Simulation summary

At the PBEsol level, Cr substituting for Mo in ZrWMo2S8 (space group P-6m2) (1 in 6) shows a DOS near E_F (about ±0.4 eV) of 0.153 states/eV per atom. According to r²SCAN, a neutral lithium vacancy (next to 4 Li and 4 Pd) in cubic Li₂PdSb (space group F4̄3m) (32-atom cell) has a DOS near E_F (about ±0.4 eV) of 0.330 states/eV per atom. At the mBEEF level, monoclinic ordered Sn₀.₂Ge₀.₂Si₀.₆ (space group C2/m) shows a DOS near E_F (about ±0.4 eV) of 0.037 states/eV per atom. According to r²SCAN+rVV10, PdNi3Se6 (space group R3) has a DOS near E_F (about ±0.4 eV) of 0.553 states/eV per atom. According to HSE06, P substituting for O in Li8IrO6 (space group R-3) (16.7% P) has a DOS near E_F (about ±0.4 eV) of 0.003 states/eV per atom, a total magnetic moment per cell of 2 μ_B and a largest local spin magnetic moment μ_spin of 0.564 μ_B. According to optPBE-vdW, trigonal ordered SnS₀.₅Te₁.₅ (space group P3̄m1) has a DOS near E_F (about ±0.4 eV) of 0.623 states/eV per atom. According to PBEsol, Mg3Pb4S7 (space group R-3m) has a DOS near E_F (about ±0.4 eV) of 0.045 states/eV per atom. At the r²SCAN level, a neutral scandium vacancy in cubic ScPdNi₄ (space group F4̄3m) (24-atom cell) shows a DOS near E_F (about ±0.4 eV) of 1.351 states/eV per atom. According to MS-B86bl, oxygen incorporated on the nitrogen sublattice (next to 6 V) in rhombohedral Ti₂V₂CN₃ (space group R3̄m) (1 in 12) has a DOS near E_F (about ±0.4 eV) of 0.424 states/eV per atom. At the PBEsol level, orthorhombic Pt₅AgZn₆ (space group Cmmm) shows a DOS near E_F (about ±0.4 eV) of 0.227 states/eV per atom, an arithmetic mean of the Voigt and Reuss shear moduli of 67.23 GPa, an E_VRH of 180.1 GPa, a ν (Hill average) of 0.339, a longitudinal sound speed in the polycrystalline material of 4.372 km s⁻¹ and a transverse elastic wave velocity in the polycrystal of 2.156 km s⁻¹. At the MS1 level, lead incorporated on the zirconium sublattice (8-fold site) in trigonal Zr₅Ge₃O (space group P3̄1m) (1 in 30) shows a DOS near E_F (about ±0.4 eV) of 0.460 states/eV per atom. According to HSE06, PtPd4Ni4 (space group I4/mmm) (remark: doubtful: the run may have ended in a false, metastable or unconverged electronic or spin state) has a DOS near E_F (about ±0.4 eV) of 0.433 states/eV per atom, a spin polarisation in the vicinity of the Fermi level of -55.18 % and a largest local spin magnetic moment μ_spin of 1.197 μ_B. According to HSE06, a neutral strontium vacancy (16-fold site) in hexagonal Sr₅Al₆ (space group P6̄m2) (33-atom cell) has a DOS near E_F (about ±0.4 eV) of 0.545 states/eV per atom. At the OFR2 level, a neutral Al-on-Zr antisite in ZrTa2Al4 (space group I4/mmm) (28-atom cell) shows a DOS near E_F (about ±0.4 eV) of 0.439 states/eV per atom. At the r²SCAN level, monoclinic Ba₅YC₆ (space group C2/m) shows a DOS near E_F (about ±0.4 eV) of 1.135 states/eV per atom. According to LAK, trigonal Li₂IrI₆ (space group P3̄1m) (remark: doubtful: the cells may be in different spin or electronic states, so their differences needn't come from the stated change) has a DOS near E_F (about ±0.4 eV) of 0.719 states/eV per atom. At the HSE06+D3(BJ) level, rhombohedral Sr₃In₂O₄Te₂ (space group R3̄m) (at 3 GPa) (remark: doubtful: it relaxed to a cell whose proportions differ from the given one's by over 8%) shows a DOS near E_F (about ±0.4 eV) of 0.162 states/eV per atom. According to optB88-vdW, Rh substituting for Ir in VMnIr2 (space group P4/mmm) (1 in 16) (remark: doubtful) has a DOS near E_F (about ±0.4 eV) of 0.890 states/eV per atom, a spin polarisation in the vicinity of the Fermi level of -31.58 %, a total magnetic moment per cell of 13.83 μ_B and a largest local spin magnetic moment μ_spin of 2.468 μ_B. According to r²SCAN, neutral interstitial hafnium in triclinic Hf₅Ga₂C₃ (space group P1̄) (30-atom cell) has a DOS near E_F (about ±0.4 eV) of 0.238 states/eV per atom. At the HSE06 level, monoclinic Ga₂InNSb₂ (space group Cm) shows a DOS near E_F (about ±0.4 eV) of 0.041 states/eV per atom. According to LDA, trigonal Sc₂GeTe (space group P3m1) (P3m1 order with 25% unlike pairs) has a DOS near E_F (about ±0.4 eV) of 0.522 states/eV per atom. According to r²SCAN, tetragonal LuNi₂Si₃ (space group I4/mmm) has a DOS near E_F (about ±0.4 eV) of 0.442 states/eV per atom. According to EV93, neutral hydrogen in an interstitial position in tetragonal Mg₁₄YSc (space group P4/mmm) (64-atom cell) has a DOS near E_F (about ±0.4 eV) of 0.507 states/eV per atom. According to r²SCAN, zinc incorporated on the silver sublattice (10-fold site) in triclinic Ag₃Sn₄ (space group P1̄) (1 in 15) has a DOS near E_F (about ±0.4 eV) of 0.367 states/eV per atom.